Q: What does r2SCAN give for Sr4O3 (I-43m)?
A: The unit-cell volume (Z = 8) is 1190 Å³.

Q: What does r2SCAN give for VFeRb2O5 (#19)?
A: The conventional cell volume is 688.0 Å³ and the number of atoms in the cell is 36.

Q: What does HSE06 give for AgPS (#62)?
A: The unit-cell volume (12 atoms) is 252.1 Å³ and the volume per atom is 21.01 Å³.

Q: What does SevenNet-0 (machine-learned potential) give for LaSeO3F (#2)?
A: The cell volume is 238.9 Å³ and the number of formula units Z is 2.